Calculated properties

DFT-r2SCAN predicts that LiBa4CuO4(CO3)2 (I-42m) has a Pugh ratio (K/G) of 2.07, a longitudinal sound velocity vL of 4.89 km s⁻¹, a shear-wave speed cs of 2.65 km s⁻¹, a vm of 2.96 km s⁻¹, a Debye characteristic temperature of 365 K and a κL,min of 0.97 W/m·K. DFT-r2SCAN gives rhombohedral LaRhCuZn (#160) (remark: metallic, and in good metals electrons carry most of the heat) a Pugh ratio (K/G) of 3.11, a longitudinal sound velocity vL of 3.88 km s⁻¹, a shear-wave speed cs of 1.84 km s⁻¹, a vm of 2.07 km s⁻¹, a Debye characteristic temperature of 229 K and a κL,min of 0.58 W/m·K. DFT-r2SCAN predicts that hexagonal Zr5MnSb3 (#189) (remark: metallic, and in good metals electrons carry most of the heat) has a Pugh ratio (K/G) of 1.91, a longitudinal sound velocity vL of 5.05 km s⁻¹, a shear-wave speed cs of 2.80 km s⁻¹, a vm of 3.12 km s⁻¹, a Debye characteristic temperature of 336 K and a κL,min of 0.78 W/m·K. DFT-r2SCAN gives cubic Laves phase HfCo2 (remark: metallic, and in good metals electrons carry most of the heat) a Pugh ratio (K/G) of 2.05, a longitudinal sound velocity vL of 5.03 km s⁻¹, a shear-wave speed cs of 2.73 km s⁻¹, a vm of 3.05 km s⁻¹, a Debye characteristic temperature of 380 K and a κL,min of 1.0 W/m·K. As measured, HfCo2 (Fd-3m) has a Debye temperature of 368 K (from elastic constants). DFT-r2SCAN gives tetragonal Sc5NiRh4 (#123) (remark: metallic, and in good metals electrons carry most of the heat) a Pugh ratio (K/G) of 2.63, a longitudinal sound velocity vL of 5.52 km s⁻¹, a shear-wave speed cs of 2.77 km s⁻¹, a vm of 3.11 km s⁻¹, a Debye characteristic temperature of 365 K and a κL,min of 0.95 W/m·K. DFT-r2SCAN predicts that cubic TaNbMn4 (#216) (remark: metallic, and in good metals electrons carry most of the heat) has a Pugh ratio (K/G) of 1.16, a longitudinal sound velocity vL of 4.91 km s⁻¹, a shear-wave speed cs of 3.11 km s⁻¹, a vm of 3.42 km s⁻¹, a Debye characteristic temperature of 422 K and a κL,min of 1.1 W/m·K. DFT-r2SCAN predicts that orthorhombic Ba3Pd4Si4 (#71) (remark: metallic, and in good metals electrons carry most of the heat) has a Pugh ratio (K/G) of 2.67, a longitudinal sound velocity vL of 4.22 km s⁻¹, a shear-wave speed cs of 2.11 km s⁻¹, a vm of 2.37 km s⁻¹, a Debye characteristic temperature of 248 K and a κL,min of 0.58 W/m·K. DFT-r2SCAN gives cubic Tm4RhIn (#216) (remark: metallic, and in good metals electrons carry most of the heat) a Pugh ratio (K/G) of 1.95, a longitudinal sound velocity vL of 3.47 km s⁻¹, a shear-wave speed cs of 1.92 km s⁻¹, a vm of 2.14 km s⁻¹, a Debye characteristic temperature of 218 K and a κL,min of 0.48 W/m·K.